Br2GeI (C2/m, no. 12) (external pressure of 8 GPa) was studied in PET-OMat-S+D3(BJ) (machine-learned potential), where its lowest optical phonon at the zone centre (negative if imaginary) equals 47.30 cm⁻¹. Within DFT-HSE06, C2Sc3 (R-3c, no. 167) is found to have a lowest optical phonon at the zone centre (negative if imaginary) of -295.2 cm⁻¹. Within PET-OMat-S (machine-learned potential), N2SeSr4 (Cmcm, no. 63) is found to have a lowest optical phonon at the zone centre (negative if imaginary) of 32.18 cm⁻¹. Within DFT-PBEsol, AgIr2Zn3 (Cmmm, no. 65) is found to have a lowest optical phonon at the zone centre (negative if imaginary) of 52.70 cm⁻¹. Within PET-MAD-S 1.6 (machine-learned potential), InLa6Tl3 (Pmm2, no. 25) is found to have a lowest optical phonon at the zone centre (negative if imaginary) of 21.61 cm⁻¹. Cs4I2O (I4/mmm, no. 139) was studied in PET-OMAD-S (machine-learned potential), where its lowest optical phonon at the zone centre (negative if imaginary) equals 26.28 cm⁻¹. Within DFT-PBEsol, ZrTiAg (I4mm) (+2% uniaxial strain along [100], other dimensions held) is found to have a lowest optical phonon at the zone centre (negative if imaginary) of 121.2 cm⁻¹. SrAg2S2 (I41/amd) (+2% uniaxial strain along [110]) was studied in DFT-r2SCAN, where its lowest optical phonon at the zone centre (negative if imaginary) equals 11.66 cm⁻¹.